Calculations on an isolated sheet of ScBr2I (C2/m) (2 layers thick) with LDA yield a CBM depth below vacuum of 4.30 eV.